Calculations on monoclinic SnPSeS$_2$ [Pc] (wavelength: 2090) with crystal optics for second-harmonic generation (r2SCAN+rVV10's bands, shifted to HSE06's gap) yield a walk-off of the best phase-matched direction at 2090 nm of 1.8 degrees, a birefringence at 2090 nm of 0.107 and a shortest phase-matched harmonic of 795 nm.